1. Ag4In3SbO4S4 in I4mm: hybrid DFT (HSE06) calculated VBM–CBM gap 0.00 eV
2. Ca2Pt2O7 in Fd-3m: DFT (r2SCAN) Curie point temperature 117 K, mean-field transition temperature TMF 200 K, paramagnetic Curie–Weiss temperature 200 K, magnon bandwidth 176 meV
3. SrCaZn2 in P4/mmm: DFT (r2SCAN) ε″ (interband, 0.5 eV) 71, ε″ (interband, 0.75 eV) 35, ε″ (interband, 1 eV) 14, ε″ (interband, 1.25 eV) 8.8, ε″ (interband, 1.5 eV) 7.0, ε″ (interband, 2 eV) 12
4. FeAu8 in I4/mmm: r²SCAN + SOC magnetocrystalline anisotropy constant 0.28 MJ/m³, magnetic anisotropy ΔE 0.27 meV per magnetic atom
5. Ti2IrZn in P4/mmm: DFT (r2SCAN) principal EFG component Vzz at the Ti site -3.49 ×10²¹ V/m², EFG asymmetry (Ti) 0.38, Ti quadrupolar coupling magnitude 20.8 MHz, highest Ti NQR frequency 4.40 MHz, principal EFG component Vzz at the Zn site -1.52 ×10²¹ V/m², EFG asymmetry (Zn) 0.00
6. Y2MgInC in P4/mmm: DFT (r2SCAN) reflectivity at 450 nm 43 %, reflectivity at 550 nm 41 %, reflectivity at 633 nm 42 %, reflectivity at 650 nm 42 %
7. L12 LaSn3 (100) in Pm-3m, 2 Sn termination above LaSn and, on the other side, LaSn termination above 2 Sn: DFT (r2SCAN) average surface energy 0.70 J/m², isotropic part of the mean tensile surface stress 1.4 N/m
8. VO2 in P21/c, (11-1) surface: DFT (r2SCAN) surface IP 5.55 eV
9. rutile SnO2 in P42/mnm, Sb(Sn)-Sb(Sn): hybrid DFT (HSE06) total magnetization for charge state q = +2 0 Bohr magnetons
10. In2Ga2BNP4 in Cm: DFT (PBEsol) E_form -0.14 eV per atom
11. In2S3 in R-3c, +4.5% shear strain between [0001] and [1-100]: DD-r²SCANH calculated VBM–CBM gap 1.78 eV [lab value: unstrained In2S3 (I41/amd): band gap 1.96 eV]
12. Ni2CuAl5 in Imm2: hybrid DFT (HSE06) calculated VBM–CBM gap 0.00 eV
13. ScAs3O9 in Cc, hole transport: r²SCAN + SOC (remark: The holes are so heavy that they may hop rather than move in bands, which the calculation assumes) Seebeck coefficient (1e+18 cm⁻³ doping, 600 K) 768 μV K⁻¹, Seebeck coefficient (1e+19 cm⁻³ doping, 600 K) 570 μV K⁻¹, Seebeck coefficient (1e+20 cm⁻³ doping, 600 K) 371 μV K⁻¹, Seebeck coefficient (1e+21 cm⁻³ doping, 600 K) 168 μV K⁻¹
14. Fe2ScO2(BO3) in Pbam: r²SCAN+U shifted to the HSE06 gap refractive index extrapolated to infinite wavelength 1.95, electronic part of the relative permittivity (εel) 3.80, real part of the complex refractive index at 589 nm 1.99, birefringence in the long-wavelength limit 0.049, refractive-index anisotropy at 589 nm 0.056, Abbe value 29
15. Ni3Sn4 in C2/m: DFT (r2SCAN) E_form -0.17 eV per atom [lab value: formation enthalpy -168 kJ/mol (298 K)]
16. C8H8Cl2CoN4 in I4122: r²SCAN+rVV10 nearest-neighbour C–H distance 1.08 angstrom, nearest-neighbour C–N distance 1.33 angstrom, nearest-neighbour Co–N distance 2.16 angstrom, nearest-neighbour Co–Cl distance 2.40 angstrom